Calculations on tetragonal Zr4RhAl (space group No. 97) with r2SCAN yield an energy above hull (E_hull) of 36 meV atom⁻¹, an energy of cohesion of 5.76 eV atom⁻¹, a DOS at the Fermi level of 0.80 per eV per atom, a band value of the electronic specific heat coefficient of 11.34 mJ/(mol K²) and a ρ of 6.78 g/cm^3.
With r2SCAN, we obtain for rhombohedral Sr3Rh7Zn2 (space group No. 166) an energy above hull (E_hull) of 0.0 meV atom⁻¹, an energy of cohesion of 4.22 eV atom⁻¹, a DOS at the Fermi level of 0.75 per eV per atom, a band value of the electronic specific heat coefficient of 21.4 mJ/(mol K²) and a ρ of 8.53 g/cm^3.
With r²SCAN+rVV10, we obtain for La6PSe5 (space group C2/m) an energy above hull (E_hull) of 0.0 meV atom⁻¹, an energy of cohesion of 5.77 eV atom⁻¹, a DOS at the Fermi level of 0.51 per eV per atom, a band value of the electronic specific heat coefficient of 14.4 mJ/(mol K²) and a ρ of 6.22 g/cm^3.
Calculations on orthorhombic Au6Zn5 (space group No. 71) with r2SCAN yield an energy above hull (E_hull) of 21 meV atom⁻¹, an energy of cohesion of 2.73 eV atom⁻¹, a DOS at the Fermi level of 0.27 per eV per atom, a band value of the electronic specific heat coefficient of 6.9 mJ/(mol K²), a ρ of 13.96 g/cm^3 and a formation energy with SOC of -0.201 eV atom⁻¹.
Calculations on tetragonal La2Pt3AuAs4 (space group No. 115) with r2SCAN yield an energy above hull (E_hull) of 109 meV atom⁻¹, an energy of cohesion of 4.93 eV atom⁻¹, a DOS at the Fermi level of 0.30 per eV per atom, a band value of the electronic specific heat coefficient of 7.0 mJ/(mol K²), a ρ of 11.16 g/cm^3 and a formation energy with SOC of -0.938 eV atom⁻¹.
With r2SCAN, we obtain for La6AuIn3 (space group Pnnm) an energy above hull (E_hull) of 84 meV atom⁻¹, an energy of cohesion of 3.95 eV atom⁻¹, a DOS at the Fermi level of 0.63 per eV per atom, a band value of the electronic specific heat coefficient of 14.9 mJ/(mol K²), a ρ of 7.02 g/cm^3 and a formation energy with SOC of -0.546 eV atom⁻¹.
Calculations on monoclinic Sr2NiP2 (space group No. 12) with r2SCAN yield an energy above hull (E_hull) of 68 meV atom⁻¹, an energy of cohesion of 4.04 eV atom⁻¹, a DOS at the Fermi level of 0.41 per eV per atom, a band value of the electronic specific heat coefficient of 4.85 mJ/(mol K²) and a ρ of 4.40 g/cm^3.
With r2SCAN, we obtain for orthorhombic LiCu2O3 (space group No. 59) an energy above hull (E_hull) of 28 meV atom⁻¹, an energy of cohesion of 4.06 eV atom⁻¹, a DOS at the Fermi level of 0.29 per eV per atom, a band value of the electronic specific heat coefficient of 4.02 mJ/(mol K²) and a ρ of 5.22 g/cm^3.
With r2SCAN, we obtain for Y3AgAu2Zn2In (space group Amm2) an energy above hull (E_hull) of 7 meV atom⁻¹, an energy of cohesion of 3.72 eV atom⁻¹, a DOS at the Fermi level of 0.62 per eV per atom, a band value of the electronic specific heat coefficient of 13.23 mJ/(mol K²), a ρ of 8.75 g/cm^3 and a formation energy with SOC of -0.693 eV atom⁻¹.
With r²SCAN+rVV10, we obtain for orthorhombic Ba3P (space group No. 63) an energy above hull (E_hull) of 48 meV atom⁻¹, an energy of cohesion of 3.30 eV atom⁻¹, a DOS at the Fermi level of 0.41 per eV per atom, a band value of the electronic specific heat coefficient of 3.84 mJ/(mol K²) and a ρ of 4.33 g/cm^3.
With r2SCAN, we obtain for Rb3K4O4 (space group Amm2) an energy above hull (E_hull) of 99 meV atom⁻¹, an energy of cohesion of 2.58 eV atom⁻¹, a DOS at the Fermi level of 0.86 per eV per atom, a band value of the electronic specific heat coefficient of 22.2 mJ/(mol K²) and a ρ of 3.12 g/cm^3.
Calculations on orthorhombic SrMgPd (space group No. 62) with r2SCAN yield an energy above hull (E_hull) of 0.0 meV atom⁻¹, an energy of cohesion of 3.07 eV atom⁻¹, a DOS at the Fermi level of 0.40 per eV per atom, a band value of the electronic specific heat coefficient of 2.82 mJ/(mol K²) and a ρ of 4.84 g/cm^3.
Calculations on rhombohedral ScHfZr2 (space group No. 160) with r2SCAN yield an energy above hull (E_hull) of 70 meV atom⁻¹, an energy of cohesion of 5.40 eV atom⁻¹, a DOS at the Fermi level of 1.09 per eV per atom, a band value of the electronic specific heat coefficient of 10.28 mJ/(mol K²), a ρ of 7.17 g/cm^3 and a formation energy with SOC of 0.045 eV atom⁻¹.
Calculations on La2Ru12As7 (space group P-6) with r2SCAN yield an energy above hull (E_hull) of 47 meV atom⁻¹, an energy of cohesion of 5.39 eV atom⁻¹, a DOS at the Fermi level of 0.45 per eV per atom, a band value of the electronic specific heat coefficient of 22.3 mJ/(mol K²) and a ρ of 10.03 g/cm^3.
With r2SCAN, we obtain for monoclinic InGa8Al2 (space group No. 12) an energy above hull (E_hull) of 109 meV atom⁻¹, an energy of cohesion of 2.83 eV atom⁻¹, a DOS at the Fermi level of 0.33 per eV per atom, a band value of the electronic specific heat coefficient of 8.7 mJ/(mol K²) and a ρ of 5.58 g/cm^3.
Calculations on orthorhombic Pd5Al6 (space group No. 71) with r2SCAN yield an energy above hull (E_hull) of 43 meV atom⁻¹, an energy of cohesion of 4.65 eV atom⁻¹, a DOS at the Fermi level of 0.30 per eV per atom, a band value of the electronic specific heat coefficient of 7.9 mJ/(mol K²) and a ρ of 7.01 g/cm^3.
Calculations on tetragonal La2BeSb4 (space group No. 115) with r²SCAN+rVV10 yield an energy above hull (E_hull) of 0.0 meV atom⁻¹, an energy of cohesion of 4.26 eV atom⁻¹, a DOS at the Fermi level of 0.33 per eV per atom, a band value of the electronic specific heat coefficient of 5.46 mJ/(mol K²), a ρ of 6.75 g/cm^3 and a formation energy with SOC of -0.907 eV atom⁻¹.
Calculations on LaCuAs2 (space group I4/mmm) with r2SCAN yield an energy above hull (E_hull) of 7 meV atom⁻¹, an energy of cohesion of 4.38 eV atom⁻¹, a DOS at the Fermi level of 0.22 per eV per atom, a band value of the electronic specific heat coefficient of 2.08 mJ/(mol K²) and a ρ of 7.02 g/cm^3.
Calculations on NbVMo2 (space group Pmma) with r2SCAN yield an energy above hull (E_hull) of 27 meV atom⁻¹, an energy of cohesion of 5.69 eV atom⁻¹, a DOS at the Fermi level of 0.62 per eV per atom, a band value of the electronic specific heat coefficient of 5.84 mJ/(mol K²) and a ρ of 8.98 g/cm^3.
With r2SCAN, we obtain for Sc2Pd9In (space group P4/mmm) an energy above hull (E_hull) of 3 meV atom⁻¹, an energy of cohesion of 4.69 eV atom⁻¹, a DOS at the Fermi level of 0.59 per eV per atom, a band value of the electronic specific heat coefficient of 16.6 mJ/(mol K²) and a ρ of 10.18 g/cm^3.
Calculations on Ti3TaC2 (space group R-3m) with r2SCAN yield an energy above hull (E_hull) of 62 meV atom⁻¹, an energy of cohesion of 6.90 eV atom⁻¹, a DOS at the Fermi level of 0.73 per eV per atom, a band value of the electronic specific heat coefficient of 10.26 mJ/(mol K²), a ρ of 7.22 g/cm^3 and a formation energy with SOC of -0.693 eV atom⁻¹.
With r2SCAN, we obtain for cubic SrLaZnGa (space group No. 216) an energy above hull (E_hull) of 75 meV atom⁻¹, an energy of cohesion of 2.90 eV atom⁻¹, a DOS at the Fermi level of 0.45 per eV per atom, a band value of the electronic specific heat coefficient of 4.24 mJ/(mol K²) and a ρ of 5.40 g/cm^3.
Calculations on hexagonal Mg3Pd3AgZn2 (space group No. 189) with r2SCAN yield an energy above hull (E_hull) of 104 meV atom⁻¹, an energy of cohesion of 3.01 eV atom⁻¹, a DOS at the Fermi level of 0.31 per eV per atom, a band value of the electronic specific heat coefficient of 6.57 mJ/(mol K²) and a ρ of 7.43 g/cm^3.
Calculations on tetragonal V2CrNi (space group No. 123) with r2SCAN yield an energy above hull (E_hull) of 81 meV atom⁻¹, an energy of cohesion of 4.43 eV atom⁻¹, a DOS at the Fermi level of 0.57 per eV per atom, a band value of the electronic specific heat coefficient of 5.40 mJ/(mol K²) and a ρ of 7.14 g/cm^3.